Formula	Space group	System	Functional	Remark	Result	observed
rhombohedral Ta<sub>2</sub>W<sub>3</sub>Ge	R-3m	-	MACE-MPA-0 (machine-learned potential)	-	volume 16.8 Å³ per atom	-
tetragonal CaSc<sub>4</sub>Pd<sub>5</sub>	P4/mmm	(101)-oriented surface, outermost layer half a plane of CaPd, subsurface ScPd	r2SCAN	-	surface energy 1.53 J/m²	-
triclinic silicon dioxide	P-1	(001)-oriented surface, outermost layer O, subsurface Si	r2SCAN	-	surface energy 1.30 J/m²	SiO2 (phase not stated): mean surface energy 0.307 J/m² (silica)
Y3FeGa3Ge2	P-62m	-	r2SCAN	-	states at the Fermi level 0.18 per eV per atom	-
tetragonal Sc<sub>2</sub>Rh<sub>5</sub>GeB<sub>2</sub>	P4/mbm	mobile electrons	HSE06 with spin–orbit coupling	-	Seebeck coefficient at 600 K (doping 1e+18 per cm³) -21 μV/K; Seebeck coefficient at 600 K (doping 1e+19 per cm³) -21 μV/K; Seebeck coefficient at 600 K (doping 1e+20 per cm³) -21 μV/K; Seebeck coefficient at 600 K (doping 1e+21 per cm³) -18 μV/K	-
TmFe4B	P6/mmm, #191	-	r2SCAN	-	bulk modulus 158 GPa	-
VHI4	C2/c	-	r2SCAN+U+rVV10	-	energy above hull 62 meV/atom; density 4.16 g/cm³; formation energy with spin-orbit coupling -0.314 eV/atom	-
tetragonal Ni<sub>2</sub>Pt<sub>3</sub>	I4/mmm	-	r2SCAN	-	shear modulus 99 GPa; Young's modulus 262 GPa	-
trigonal Br6K2Th	P-31m	+2% uniaxial strain parallel to [11-20]	r2SCAN+D3(BJ)	-	lattice constant c 6.375 Å; density 3.633 g/cm³; mean distance to the nearest neighbour 2.946 Å; shortest distance from K to its first shell of neighbours 3.269 Å; longest distance from K to its first shell of neighbours 3.294 Å; mean transverse strain -0.614 %	-
orthorhombic Pd<sub>4</sub>AlGe	Pmc2<sub>1</sub>	-	r2SCAN	-	mean Bader charge (Pd) -0.59 e; mean Bader charge (Al) 1.90 e; mean Bader charge (Ge) 0.47 e	-
tetragonal Ag<sub>2</sub>MgSnSe<sub>4</sub>	I-42m	(001)-oriented surface, outermost layer half a plane of Ag, subsurface 2 Se, from the bulk band edges	HSE06	-	surface ionization energy 5.57 eV	-
cubic iron iodine boracite	F-43c	-	r2SCAN+U	-	electrons per atom (filled shells, Fe 3d) 6.2; band centre from the valence band top (filled shells, Fe 3d) -3.38 eV; electrons per atom (filled shells, B 2p) 1.1; band centre from the valence band top (filled shells, B 2p) -7.08 eV; electrons per atom (filled shells, O 2p) 5.0; band centre from the valence band top (filled shells, O 2p) -4.89 eV	-
rhombohedral ScZrSb<sub>2</sub>	R-3m	-	r2SCAN+rVV10	-	states at Fermi level with spin-orbit coupling 0.55 per eV per atom	-
wurtzite InN	P63mc	interstitial N, in equilibrium with the phases into which the crystal would decompose	r2SCAN with HSE06 band edges	further charges may be stable	formation energy with Fermi level at valence band top (charge +3) 1.24 eV; formation energy with Fermi level at valence band top (charge +2) 1.34 eV; formation energy with Fermi level at valence band top (charge +1) 1.89 eV	-
Hf7ZrO16	P-1	Zr vacancy, in the growth that favours it most	r2SCAN with HSE06 band edges	further charges may be stable	formation energy with Fermi level in mid gap 2.55 eV	-
orthorhombic calcium chloride	Pnnm	at 300 K	r2SCAN+rVV10	-	frequency below which heat is carried in 100 nm grains (50%) 79 cm-1; frequency below which heat is carried in 100 nm grains (90%) 210 cm-1	-
monoclinic Ag<sub>2</sub>BiSbSe<sub>4</sub>	P2/m	-	PBEsol	-	lowest optical phonon at the zone centre (negative if imaginary) 31.18 cm⁻¹	-
Hf4VIr3	I4/mmm	-	r2SCAN	-	calculated band gap 0.00 eV	-
cubic Sr<sub>6</sub>HfO<sub>8</sub>	Fm-3m	-	Boltzmann equation in r2SCAN	-	share of the lattice thermal conductivity that is tunnelling between modes at 300 K by the Boltzmann equation in r2SCAN 6.78 %; ratio of the best direction's lattice thermal conductivity to the worst's at 300 K by the Boltzmann equation in r2SCAN 1.00; lattice thermal conductivity in its worst direction at 300 K by the Boltzmann equation in r2SCAN 4.83 W/(m K); mean width of the phonons, as a share of their frequency, at 300 K by the Boltzmann equation in r2SCAN 2.75 %; mean lattice thermal conductivity in r2SCAN at 300 K 4.83 W/(m K)	-
orthorhombic BaSrCuAs<sub>2</sub>	Cmc2<sub>1</sub>	-	r2SCAN	doubtful: it relaxed to a cell whose proportions differ from the given one's by over 8%	formation energy -0.97 eV per atom	-
K2AgZnCl5	Cmc21	-	r2SCAN+rVV10 shifted to the HSE06 gap	-	refractive index at 589 nm (along a) 1.76; refractive index at 589 nm (along b) 1.74; refractive index at 589 nm (along c) 1.74	-
Ti2Co	Fd-3m	-	r2SCAN	-	largest spin moment within a sphere 0.83 μB	-
monoclinic Na<sub>2</sub>CdPd<sub>2</sub>O<sub>6</sub>	C2/m	-	r2SCAN	-	energy above hull 31 meV/atom; cohesive energy 3.63 eV/atom; density 5.64 g/cm³	-
chalcopyrite ZnSiP2	I-42d	-1.6% biaxial strain in the (110) plane	GW (G0W0 from r2SCAN)	-	calculated smallest direct gap 1.865 eV	unstrained ZnSiP2 (chalcopyrite, I-42d): smallest direct gap 2.96 eV (298 K, at Gamma)